Calculated properties

With r2SCAN, we obtain for Ni1 Pd7 Pt4 (space group P-3m1, no. 164) a unit cell volume of 177.2 Å³ and a number of atoms in the cell of 12. With PET-OMAD-S+D3(BJ) (machine-learned potential), we obtain for Ga2SeS (space group P-3m1) a unit cell volume of 172.4 Å³, a number of formula units Z of 2 and a volume per atom of 21.55 Å³. Calculations on Ge4 Hf2 Ta3 (space group P2_1/c, no. 14) with r2SCAN yield a unit cell volume (Z = 2) of 308.3 Å³. Calculations on Be4 S2 Se3 Zn1 (space group I-4m2, no. 119) with SevenNet-l3i5 (machine-learned potential) yield a unit cell volume (Z = 2) of 347.0 Å³.